Simulation summary

Q: What does r2SCAN meta-GGA give for PdAg5Zn6 (Immm)?
A: The formation energy relative to the convex hull is 26 meV/atom, the cohesive energy per atom is 2.40 eV atom⁻¹, the density of states at the Fermi energy is 0.25 per eV per atom, the unenhanced Sommerfeld coefficient γ is 7.2 mJ/(mol K²) and the ρ is 9.42 g cm⁻³.

Q: What does r2SCAN meta-GGA give for the Mg-Ir-Pd-In compound Mg<sub>4</sub>IrPdIn<sub>2</sub> (P-6m2)?
A: The formation energy relative to the convex hull is 3 meV/atom, the cohesive energy per atom is 3.27 eV atom⁻¹, the density of states at the Fermi energy is 0.48 per eV per atom, the unenhanced Sommerfeld coefficient γ is 9.12 mJ/(mol K²), the ρ is 6.65 g cm⁻³ and the formation enthalpy with spin-orbit coupling is -0.412 eV atom⁻¹.

Task: estimate the r2SCAN meta-GGA result for the Co-Al compound CoAl<sub>2</sub> (Fddd).
Answer: formation energy relative to the convex hull 95 meV/atom, cohesive energy per atom 4.31 eV atom⁻¹, density of states at the Fermi energy 0.50 per eV per atom, unenhanced Sommerfeld coefficient γ 3.57 mJ/(mol K²) and ρ 4.62 g cm⁻³

Task: estimate the r2SCAN meta-GGA result for GeVS<sub>2</sub> (P6<sub>3</sub>/mmc).
Answer: formation energy relative to the convex hull 176 meV/atom, cohesive energy per atom 4.30 eV atom⁻¹, density of states at the Fermi energy 0.31 per eV per atom, unenhanced Sommerfeld coefficient γ 2.88 mJ/(mol K²) and ρ 4.45 g cm⁻³

Task: estimate the r2SCAN meta-GGA result for Cr2Cu3Sb4 (P63/mmc).
Answer: formation energy relative to the convex hull 109 meV/atom, cohesive energy per atom 3.16 eV atom⁻¹, density of states at the Fermi energy 0.41 per eV per atom, unenhanced Sommerfeld coefficient γ 8.64 mJ/(mol K²), ρ 7.80 g cm⁻³ and formation enthalpy with spin-orbit coupling 0.046 eV atom⁻¹

As measured, Ti0.5Nb0.5 (alloy, Im-3m) has a Sommerfeld coefficient of 10.76 mJ/(mol K²) (normal state, low-temperature specific heat).
Task: estimate the r2SCAN meta-GGA result for the Ti-Nb compound TiNb (P2<sub>1</sub>/m).
Answer: formation energy relative to the convex hull 39 meV/atom, cohesive energy per atom 5.52 eV atom⁻¹, density of states at the Fermi energy 1.19 per eV per atom, unenhanced Sommerfeld coefficient γ 5.62 mJ/(mol K²) and ρ 6.63 g cm⁻³

Task: estimate the r2SCAN meta-GGA result for the Ag-Zn-In compound AgZn<sub>2</sub>In (Cm).
Answer: formation energy relative to the convex hull 106 meV/atom, cohesive energy per atom 1.99 eV atom⁻¹, density of states at the Fermi energy 0.27 per eV per atom, unenhanced Sommerfeld coefficient γ 2.56 mJ/(mol K²) and ρ 8.12 g cm⁻³

Q: What does r2SCAN meta-GGA give for Gd2YCuAl3Si2 (Amm2)?
A: The formation energy relative to the convex hull is 22 meV/atom, the cohesive energy per atom is 4.67 eV atom⁻¹, the density of states at the Fermi energy is 0.41 per eV per atom, the unenhanced Sommerfeld coefficient γ is 8.73 mJ/(mol K²) and the ρ is 5.75 g cm⁻³.

Task: estimate the r2SCAN meta-GGA result for the Zr-Co-Ru-Ga compound ZrCoRuGa (F-43m).
Answer: formation energy relative to the convex hull 34 meV/atom, cohesive energy per atom 5.39 eV atom⁻¹, density of states at the Fermi energy 0.06 per eV per atom, unenhanced Sommerfeld coefficient γ 0.56 mJ/(mol K²) and ρ 9.15 g cm⁻³

Q: What does r2SCAN+rVV10 give for Ag6RhCl12 (R-3, rhombohedral)?
A: The formation energy relative to the convex hull is 15 meV/atom, the cohesive energy per atom is 2.82 eV atom⁻¹, the density of states at the Fermi energy is 0.45 per eV per atom, the unenhanced Sommerfeld coefficient γ is 20.3 mJ/(mol K²) and the ρ is 4.61 g cm⁻³.

Task: estimate the r2SCAN meta-GGA result for the Ti-Cr-Ga compound Ti<sub>6</sub>CrGa<sub>2</sub> (P-62m).
Answer: formation energy relative to the convex hull 71 meV/atom, cohesive energy per atom 4.38 eV atom⁻¹, density of states at the Fermi energy 0.62 per eV per atom, unenhanced Sommerfeld coefficient γ 13.05 mJ/(mol K²) and ρ 5.36 g cm⁻³

Q: What does r2SCAN+rVV10 give for Ba<sub>10</sub>Sb<sub>4</sub>O<sub>3</sub> (I4/mmm)?
A: The formation energy relative to the convex hull is 21 meV/atom, the cohesive energy per atom is 4.28 eV atom⁻¹, the density of states at the Fermi energy is 0.42 per eV per atom, the unenhanced Sommerfeld coefficient γ is 16.7 mJ/(mol K²), the ρ is 5.65 g cm⁻³ and the formation enthalpy with spin-orbit coupling is -1.807 eV atom⁻¹.

Task: estimate the r2SCAN meta-GGA result for Ba<sub>2</sub>Ir<sub>2</sub>Ge<sub>2</sub>B (C2/m).
Answer: formation energy relative to the convex hull 0.0 meV/atom, cohesive energy per atom 5.33 eV atom⁻¹, density of states at the Fermi energy 0.33 per eV per atom, unenhanced Sommerfeld coefficient γ 5.39 mJ/(mol K²), ρ 8.24 g cm⁻³ and formation enthalpy with spin-orbit coupling -0.709 eV atom⁻¹

Task: estimate the r2SCAN+rVV10 result for La<sub>6</sub>SnP<sub>2</sub>Se<sub>3</sub> (C2/m).
Answer: formation energy relative to the convex hull 32 meV/atom, cohesive energy per atom 5.60 eV atom⁻¹, density of states at the Fermi energy 0.35 per eV per atom, unenhanced Sommerfeld coefficient γ 10.0 mJ/(mol K²), ρ 5.92 g cm⁻³ and formation enthalpy with spin-orbit coupling -1.930 eV atom⁻¹

Q: What does r2SCAN meta-GGA give for Hf2Ir2Au (P4/mbm)?
A: The formation energy relative to the convex hull is 75 meV/atom, the cohesive energy per atom is 6.88 eV atom⁻¹, the density of states at the Fermi energy is 0.52 per eV per atom, the unenhanced Sommerfeld coefficient γ is 6.10 mJ/(mol K²), the ρ is 17.3 g cm⁻³ and the formation enthalpy with spin-orbit coupling is -0.808 eV atom⁻¹.

Task: estimate the r2SCAN meta-GGA result for the Nb-Mo-Ga compound Nb<sub>6</sub>Mo<sub>2</sub>Ga (P-3m1).
Answer: formation energy relative to the convex hull 61 meV/atom, cohesive energy per atom 5.99 eV atom⁻¹, density of states at the Fermi energy 0.59 per eV per atom, unenhanced Sommerfeld coefficient γ 12.60 mJ/(mol K²) and ρ 8.84 g cm⁻³